Computed values

- Y4AsTe3 (Cmmm, No. 65): r2SCAN+rVV10 V_zz(As) 0.80 ×10²¹ V/m², electric field gradient asymmetry η at the arsenic nucleus 0.39, As NQCC (absolute value) 5.99 MHz, highest As NQR frequency 3.07 MHz
- Cr4CoMgO8 (I-4m2, No. 119): r2SCAN+U V_zz(Mg) 0.197 ×10²¹ V/m², electric field gradient asymmetry η at the magnesium nucleus 0.33, Mg NQCC (absolute value) 0.947 MHz, highest Mg NQR frequency 0.278 MHz, V_zz(Co) 0.45 ×10²¹ V/m², electric field gradient asymmetry η at the cobalt nucleus 0.19
- HfThN2Se (P21/m, No. 11): r2SCAN V_zz(Th) 16.1 ×10²¹ V/m², electric field gradient asymmetry η at the thorium nucleus 0.76, Th NQCC (absolute value) 1214 MHz, highest Th NQR frequency 334 MHz, V_zz(Hf) 34.7 ×10²¹ V/m², electric field gradient asymmetry η at the hafnium nucleus 0.18
- Cs4Y2O4(O2) (C2/m): r2SCAN V_zz(Y) -6.86 ×10²¹ V/m², electric field gradient asymmetry η at the yttrium nucleus 0.53